First-principles data

formula; space group; case; theory; remark; result
MnRe2FeB4 (manganese rhenium iron boride); Pm, No. 6; -; GGA-PBEsol; -; formation energy -0.3 eV/atom
Y-Rh-Bi compound YRh2Bi; P4/mmm, No. 123; -; r²SCAN; -; states at Fermi level with spin-orbit coupling 0.69 per eV per atom
Y-Ag-In compound Y4Ag3In; R-3m, No. 166; -; r²SCAN; -; "colour CIELAB (L*) 71; colour CIELAB (a*) 3; colour CIELAB (b*) 5; colour CIELAB (C*) 6"
CdInGaSe2Te2; C2; -2.4% uniaxial strain along [001]; r²SCAN; -; "lowest optical phonon at the zone centre (negative if imaginary) 48.92 cm⁻¹; mean electronic relative permittivity 7.434; long-wavelength refractive index (mean over directions) 2.727"
Mo-Pt-Ga compound MoPt6Ga; P4/mmm, No. 123; -; r²SCAN; -; "permittivity at 633 nm (ε1) 10; permittivity at 633 nm (ε2) 38"
CuNbTe2 (copper niobium telluride); P2_1/m, No. 11; -; r²SCAN; -; "elastic constant (C11) 122 GPa; elastic constant (C12) 42.9 GPa; elastic constant (C13) 36.2 GPa; elastic constant (C22) 111 GPa; elastic constant (C23) 57.6 GPa; elastic constant (C33) 136 GPa"
lithium hexafluoroplumbate (Li2PbF6); R3, No. 146; -; GGA-PBEsol; doubtful; hole mass (harmonic mean over directions) 5.388 m_e
ThCoGa4; Cmcm; -; r²SCAN; -; "elastic constant (C44) 49.2 GPa; elastic constant (C55) 80.7 GPa; elastic constant (C66) 50.5 GPa"